First-principles data

compound; symmetry; case; theory; remark; result; observed
molybdenum(IV) telluride; P6̄m2, #187; -; r²SCAN+SOC; The undoped crystal's own electrons and holes change the coefficient by 10 μV/K or more up to 10¹⁹ per cm³ at 900 K, and the second set's often at heavier doping and lower temperature too. Those values hang on the gap, and on giving electrons and holes the same relaxation time. r2SCAN usually makes a gap too narrow. HSE06 gives these bands a gap of 1.17 eV; "intrinsic electrical conductivity in the a direction divided by the relaxation time at 600 K 0.0022 ×10¹⁸ per Ω m s; intrinsic electrical conductivity in the a direction divided by the relaxation time at 900 K 0.076 ×10¹⁸ per Ω m s"; -
Ca₃CoRhO₆; P1̄, #2; -; DFT-HSE06; -; calculated bandgap energy 1.6 eV; -
BaZnB2O5; C2; -; DFT-HSE06; -; "ε_∞ 2.77; refractive index 1.66; Δn 0.115; optical reflectivity at photon energies below E_g 0.062; electronic polarizability α_e 10.5 Å³ per formula unit"; -
wurtzite mercury(II) sulfide; P6₃mc, #186; -; r²SCAN+rVV10; -; E_form -0.2 eV/atom; HgS (α (cinnabar), P3121): formation enthalpy = -58.2 kJ/mol (298 K)
YScAu₄Al₂; R3̄m, #166; -; DFT-r2SCAN; -; "average Bader charge of Y 1.80 e; average Bader charge of Sc 1.65 e; average Bader charge of Au -1.58 e; average Bader charge of Al 1.43 e"; -
Hf₂Pd₄Pt₉; Cmmm, #65; -; DFT-r2SCAN; -; "G 79 GPa; elastic modulus 213 GPa"; -
VAg₃; Pm3̄m, #221; -; MS1; -; E_form 0.2 eV/atom; -
MgCd₄S₂Se₃; R3m, #160; at the lattice parameters of MgZn₄S₂Se₃; DFT-r2SCAN; without LO-TO splitting; highest-frequency Γ mode without LO–TO splitting 433 1/cm; -
Li₂S (110) [Fm3̄m]/AlP (110) [F4̄3m] interface; -; -; r²SCAN+rVV10; -; "interface separation energy 1.56 J m-2; shortest distance across the interface 2.38 Å; potential step due to the interface dipole -1.69 eV"; -
BiCu₃Ni₄O₁₂; Im3̄, #204; -; r²SCAN+U; -; "free-carrier plasma energy without interband screening 2.49 eV; lowest-energy plasmon 8.28 eV; solar absorptance of an opaque sample 62 %; visible transmittance T_vis at a film thickness of 10 nm 54 %; ⟨ε_2^inter⟩ (800–2500 nm) 14"; -
Sr₂AgSn₅; I4mm, #107; neutral H in an interstitial position, 32 atoms/cell; DFT-r2SCAN; -; maximum displacement of a host atom from its unrelaxed position 0.229 Å; -
Bi₂MoSbO₈; Cmmm, #65; -; DFT-HSE06; -; calculated direct gap E_g^dir 2.14 eV; -
SrCa₂As₂; P3̄m1, #164; -; PBEsol+D3(BJ); -; calculated minimum vertical band gap 1.660 eV; -
Na₂CaUS₄; I4̄m2, #119; -; r²SCAN shifted to the HSE06 gap; -; "calculated E_onset − E_g 0.26 eV; direct absorption onset at α = 10 μm⁻¹ 2.80 eV; coefficient of direct absorption for 589 nm light 0.00 per μm; theoretical maximum power conversion efficiency of a 0.5 μm thick solar cell from direct absorption 7.1 %"; -
Cu₂BeSiTe₄; I4̄2m, #121; H in an interstitial position, at the defect's most favorable μ limit; r²SCAN+rVV10 with HSE06 band edges; -; midgap formation energy 1.60 eV; -
Ru (0001)/β-gallia-structured Al₂O₃ (100) stack; -; -; r²SCAN+rVV10; this method failed a lab check: a work of adhesion's change between two substrates; "work of interfacial separation per unit area 0.730 J m-2; metal–substrate work of adhesion W_a (not exceeding 2σ_metal) 0.728 J m-2; equilibrium contact angle 141 deg"; -
Sb2O3; Pccn; N on O's site, site 8e at 0.15 0.06 0.86; r²SCAN with HSE06 band edges; -; "(0/+) level's depth below the conduction band minimum 2.61 eV; (-/0) level relative to the valence band maximum 0.70 eV; (-/0) level's depth below the conduction band minimum 2.49 eV"; -
Ca3Ga3Si; C2/m; -; DFT-r2SCAN; -; "free-carrier plasma energy without interband screening 2.79 eV; minimum unscreened plasma energy over polarizations 1.60 eV; lowest-energy plasmon 12.82 eV; solar absorptance of an opaque sample 46 %; visible transmittance T_vis at a film thickness of 10 nm 28 %; hyperbolic bandwidth 0.00 eV"; -
Fe₃Co₄Ge₂; P3̄m1, #164; -; DFT-r2SCAN; -; "vibrational Helmholtz free energy at 50 K 39 meV atom⁻¹; vibrational Helmholtz free energy at 100 K 37 meV atom⁻¹; vibrational Helmholtz free energy at 200 K 24 meV atom⁻¹; vibrational Helmholtz free energy at 298 K 1 meV atom⁻¹; vibrational Helmholtz free energy at 600 K -112 meV atom⁻¹; vibrational Helmholtz free energy at 1000 K -320 meV atom⁻¹"; -
BiAmO₂Cl₂; P4mm, #99; -; r²SCAN shifted to the HSE06 gap; -; "calculated E_onset − E_g 0.30 eV; direct absorption onset at α = 10 μm⁻¹ 5.86 eV; coefficient of direct absorption for 589 nm light 0.00 per μm; theoretical maximum power conversion efficiency of a 0.5 μm thick solar cell from direct absorption 6.3 %"; -
zinc(II) bromide; I4₁/acd, #142; Nd at the Zn position, at the defect's most favorable μ limit; r²SCAN+rVV10 with HSE06 band edges; -; "ΔE_f(q = +1) with the Fermi energy at the VBM -1.06 eV; ΔE_f(q = 0) with the Fermi energy at the VBM 2.47 eV; ΔE_f(q = -1) with the Fermi energy at the VBM 6.39 eV"; -
strontium diarsenate; C2/m, #12; -; DFT-r2SCAN; -; average volume per atom 16 Å³/atom; -
NbInSn; Ama2, #40; -; DFT-r2SCAN; -; calculated bandgap energy 0.0 eV; -
Hf₄Nb₂Sn₃C₃; C2/c, #15; -; DFT-r2SCAN; -; "average Bader volume of Hf 13.5 Å3; average Bader volume of Nb 14.7 Å3; average Bader volume of Sn 25.9 Å3; average Bader volume of C 13.2 Å3"; -
YTc₃Si₂; Cmcm, #63; -; r²SCAN+rVV10; -; net magnetization 0.0 Bohr magnetons per atom; -
Cs2AgBaCl5; Cmc21; -; r²SCAN+rVV10 shifted to the HSE06 gap; -; "direct absorption onset at α = 1 μm⁻¹ 4.69 eV; calculated E_onset − E_g 0.19 eV; direct absorption onset at α = 10 μm⁻¹ 6.56 eV; coefficient of direct absorption for 589 nm light 0.00 per μm; theoretical maximum power conversion efficiency of a 0.5 μm thick solar cell from direct absorption 0.0 %"; -
Sc₅SeS₅; C2/m, #12; neutral Se monovacancy, Se-rich growth conditions; DFT-r2SCAN; -; formation enthalpy 3.9 eV; -
Ba2OTe; P4/nmm; -; DFT-r2SCAN; -; net magnetization 0.0 Bohr magnetons per atom; -
ZrO(SO4); C2/c; -; DFT-r2SCAN; -; "average Bader charge of Zr 2.74 e; average Bader charge of S 4.15 e; average Bader charge of O -1.38 e"; -
thorium nitride fluoride; R3̄m, #166; mobile holes (h⁺); r²SCAN+SOC; -; "maximum S²σ/τ at 300 K 18 ×10¹⁰ W/(m K² s); maximum S²σ/τ at 600 K 35 ×10¹⁰ W/(m K² s); maximum S²σ/τ at 900 K 51 ×10¹⁰ W/(m K² s)"; -
Sc₅C(112̄0) surface; R3̄m, #166; film 9.8 angstroms in thickness; DFT-PBEsol; -; work function 3.1 eV; -
strontium gallium tantalate; I4/m, #87; -; DFT-r2SCAN; -; "α_e 3.57; binding energy of the electron polaron 270 meV; conduction-band polaron mass 3.9 m_0; dimensionless Fröhlich hole–phonon coupling constant 3.97; E_b (hole polaron) 302 meV"; -